First-principles data

crystal	symmetry	system	method	remark	result
orthorhombic Na1 Sn2 Te3	Immm	-	r2SCAN	-	density 5.733 g/cm³; mean distance to the nearest neighbour 3.098 Å; lattice constant a 4.386 Å; lattice constant b 6.231 Å; lattice constant c 13.63 Å; mean distance from the Na site to its 6 nearest neighbours 3.194 Å
Mg2ZnO3	I4/mmm	at 8 GPa	PBEsol	without LO-TO splitting	highest zone-center phonon 582 cm-1
TeO3	R-3c	interstitial Cu	r2SCAN with HSE06 band edges	further charges may be stable	unpaired electrons (charge +3) 2; unpaired electrons (charge +2) 1; unpaired electrons (charge +1) 0.00
RaPd(IO3)4	P1	-	r2SCAN	-	volume 17.4 Å³/atom
orthorhombic Ag1 Nb1 Rb2 Se4	Fddd	-	r2SCAN+rVV10	-	field gradient Vzz (Nb) -1.58 ×10²¹ V/m²; field gradient's asymmetry (Nb) 0.28; quadrupole coupling size (Nb) 12.2 MHz; highest NQR line (Nb) 2.02 MHz; field gradient Vzz (Se) 9.96 ×10²¹ V/m²; field gradient's asymmetry (Se) 0.47
CaYInCl6	P-31c	-	r2SCAN+rVV10 shifted to the HSE06 gap	-	refractive index at long wavelengths 1.79; electronic permittivity 3.19; refractive index at 589 nm 1.83; birefringence at long wavelengths 0.009; birefringence at 589 nm 0.007; Abbe number 24
tetragonal Hf3 In2 Ta3	I4mm	-	r2SCAN+SOC	-	density of states within about 0.2 eV of the Fermi level 0.666 states/eV per atom
orthorhombic As1 K1 Li2	Pmmn	positive charge carriers (holes)	HSE06 + SOC	-	Seebeck coefficient at 600 K (doping 1e+18 per cm³) 596 μV/K; Seebeck coefficient at 600 K (doping 1e+19 per cm³) 398 μV/K; Seebeck coefficient at 600 K (doping 1e+20 per cm³) 205 μV/K; Seebeck coefficient at 600 K (doping 1e+21 per cm³) 59 μV/K
LiInAs	P-3m1	-	B1WC	-	calculated band gap 0.64 eV
orthorhombic Cu1 In2 Li1 Se2 Te2	Fmm2	-	PBEsol	-	volume 27.6 Å³/atom
CsRbTe2	Pmc21	+1% biaxial strain in the (001) plane	PBEsol	-	lowest optical phonon at the zone centre (negative if imaginary) 21.49 cm⁻¹
monoclinic Cs1 S1 Se2 Si1 Tl1	C2/m	-	HSE06	-	calculated least direct gap 3.23 eV; calculated band gap with spin-orbit coupling 2.97 eV; calculated least direct gap with spin-orbit coupling 3.08 eV
MoCoSi	P-62m	-	r2SCAN	-	volume 12.4 Å³/atom
tetragonal Al1 Fe3 Ta2	P4/mmm	-	PBEsol	-	density 11.68 g/cm³; mean distance to the nearest neighbour 2.567 Å; lattice constant a 2.989 Å; lattice constant c 8.853 Å; mean distance from the Ta site to its 14 nearest neighbours 2.760 Å
triclinic B1 C2 Cl1 F12 O2	P1	(101)-oriented surface	r2SCAN+rVV10	-	surface energy 0.07 J/m2
rhombohedral Am6 O12 Pu1	R-3	-	r2SCAN	-	formation energy -3.27 eV/atom
2H-WTe2	-	-	HSE06 + SOC	-	undoped conductivity over relaxation time (a, 600 K) 0.0012 ×10¹⁸ per Ω m s; undoped conductivity over relaxation time (a, 900 K) 0.050 ×10¹⁸ per Ω m s; undoped conductivity over relaxation time (c, 600 K) 0.00035 ×10¹⁸ per Ω m s; undoped conductivity over relaxation time (c, 900 K) 0.014 ×10¹⁸ per Ω m s
rhombohedral Cr1 Ta2 V3	R-3m	on the lattice of Zr2V3Cr	MACE-MPA-0 (machine-learned potential)	doubtful: it relaxed to a cell whose proportions differ from the given one's by over 8%	lowest optical phonon at the zone centre (negative if imaginary) 104.4 cm⁻¹
tetragonal spinel CoMn2O4	-	at 300 K	r2SCAN+U	-	lattice thermal conductivity (a) 23 W/(m K); lattice thermal conductivity (b) 23 W/(m K); lattice thermal conductivity (c) 14 W/(m K)
rhombohedral Ac1 Ca2 O6 U1	R3	-	HSE06	-	calculated least direct gap 4.01 eV
NiPd5Al6	Immm	-	r2SCAN	-	elastic constant (C44) 94.9 GPa; elastic constant (C55) 34.1 GPa; elastic constant (C66) 94.8 GPa
As3N5	C2/c	at 20 GPa	r2SCAN	-	electron effective mass 0.32 m_e
orthorhombic Al1 O3 Sc1	Pbcn	-	Slack's formula on r2SCAN's elastic constants	-	lattice thermal conductivity at 300 K by Slack's formula 4.0 W/(m K)
cubic VN	-	-	r2SCAN+rVV10	-	spin moment of V 1.03 μB
orthorhombic Al5 Ba2 Cu3	Ibam	-	r2SCAN	-	states at the Fermi level per eV per atom of its element (Ba 5d) 0.69; states at the Fermi level per eV per atom of its element (Cu 3d) 0.11; states at the Fermi level per eV per atom of its element (Al 3p) 0.60
cubic Ca6 N1 O1 Sb2	Fm-3m	-	r2SCAN	-	reflectance (450 nm) 28 %; reflectance (550 nm) 20 %; reflectance (633 nm) 14 %; reflectance (650 nm) 16 %
monoclinic P1 Se2 Sn1 Y4	P2/m	-	r2SCAN+rVV10	-	volume 25.1 Å³/atom
TaSi2	Cmcm	on the lattice of ZrSi2	HSE12s+SOC	-	density of states within about 0.2 eV of the Fermi level 0.368 states/eV per atom
Tl2InH3F6	C2/m	-	N12	doubtful: it includes the strain energy of another functional's geometry	formation energy -1.74 eV/atom
tetragonal Cu2 Mg1 Y2	P4/mbm	-	r2SCAN	-	resistivity times mean free path along worst axis 12.3 ×10⁻¹⁶ Ω m²
trigonal La1 Mg1 Pd2 Zn2	P-3m1	-	r2SCAN	-	electrons per atom (filled shells, La 5d) 2.3; band centre from the Fermi level (filled shells, La 5d) -2.10 eV; electrons per atom (filled shells, La 4f) 0.2; band centre from the Fermi level (filled shells, La 4f) -1.70 eV; electrons per atom (filled shells, Pd 4d) 9.5; band centre from the Fermi level (filled shells, Pd 4d) -3.26 eV
FeNiPd	C2/m	-	r2SCAN	-	electrons per atom (filled shells, Fe 3d) 6.5; band centre from the Fermi level (filled shells, Fe 3d) -3.38 eV; electrons per atom (filled shells, Ni 3d) 8.8; band centre from the Fermi level (filled shells, Ni 3d) -2.03 eV; electrons per atom (filled shells, Pd 4d) 9.3; band centre from the Fermi level (filled shells, Pd 4d) -3.43 eV